Computed values

Ti4CSb2P (space group P-3m1) | r2SCAN | mean Bader basin volume (Ti) 10.1 Å³ | mean Bader basin volume (C) 15.5 Å³ | mean Bader basin volume (Sb) 27.2 Å³ | mean Bader basin volume (P) 20.6 Å³
KErO2 (space group R-3m), O_{i} | r²SCAN with HSE06 band edges | zero phonon line (hole capture at charge -1) 3.23 eV | relaxation energy (hole capture at charge -1) 2.58 eV
Ba2HoSbO6 (space group Fm-3m) | r2SCAN | mean Bader charge (Ba) 1.58 e | mean Bader charge (Ho) 2.18 e | mean Bader charge (Sb) 3.05 e | mean Bader charge (O) -1.40 e
AgBiSnTe3 (space group P21/m) | r²SCAN+rVV10 | field gradient Vzz (Sn) 6.90 ×10²¹ V/m² | field gradient's asymmetry (Sn) 0.23
Ca2NiAu (space group P-1), (100) slab, no spin | r2SCAN | work function 3.24 eV
SrHfF6 (space group Cmme) | r2SCAN (remark: has imaginary modes) | highest polar longitudinal frequency 581 cm-1
RbCaBiI6 (space group P312) | r²SCAN+rVV10 | energy above hull 35 meV/atom | cohesive energy 2.79 eV/atom | density 4.32 g/cm³ | formation energy with spin-orbit coupling -1.157 eV/atom
HfRh4Ga3 (space group P4/mmm) | r2SCAN | mean Bader charge (Hf) 1.76 e | mean Bader charge (Rh) -0.82 e | mean Bader charge (Ga) 0.51 e
YAB (YAl3(BO3)4) (space group R32) | r2SCAN (remark: signs depend on the cell's orientation) | electrons' part of the Pockels coefficient (r11) 0.74 pm/V | electrons' part of the Pockels coefficient (r41) 0.00 pm/V
CuVO3 (space group Cmcm) | LDA | density of states within about 0.2 eV of the Fermi level 0.304 states/eV per atom
WRhPt2 (space group I-4m2) | r2SCAN | resistivity times mean free path along worst axis 9.84 ×10⁻¹⁶ Ω m²
Sr4Ag3Zn (space group Pmm2) | r2SCAN | interband ε2 (3 eV) 3.8 | interband ε2 (5 eV) 2.5